{"formula": "MoRuNi2", "sg": "Pmm2", "xc": "MACE-MPA-0 (machine-learned potential)", "unit cell volume [Å³]": 50.99, "number of formula units Z": 1, "volume per atom [Å³]": 12.75}
{"formula": "AlNb3O6", "sg": "P6_3/mcm", "xc": "DFT (PBEsol)", "unit cell volume (20 atoms) [Å³]": 216.0}
{"formula": "Y2Hf2Ir3", "sg": "R-3m", "xc": "DFT (r2SCAN)", "unit cell volume (hexagonal axes) [Å³]": 439.4, "number of formula units Z": 3}
{"formula": "ordered HgS0.2Se0.8", "sg": "R3m", "xc": "DFT (PBE)", "unit cell volume (hexagonal axes, 30 atoms) [Å³]": 908.2, "volume per atom [Å³]": 30.27}
{"formula": "Li10Sc3TeBr17", "sg": "I-4c2", "xc": "DFT (r2SCAN)", "unit cell volume [Å³]": 3109, "number of atoms in the cell": 124}
{"formula": "silver", "sg": "Im-3m", "xc": "DFT (LDA)", "unit cell volume [Å³]": 32.80, "number of atoms in the cell": 2}
{"formula": "Na2Ti2As2O", "sg": "I4/mmm", "xc": "PBE+D3", "unit cell volume [Å³]": 242.6, "number of formula units Z": 2}
{"formula": "ordered Mg0.5Zn0.5O", "sg": "P3m1", "xc": "rigid-ion Morse (force field)", "unit cell volume (4 atoms) [Å³]": 47.37, "volume per atom [Å³]": 11.84}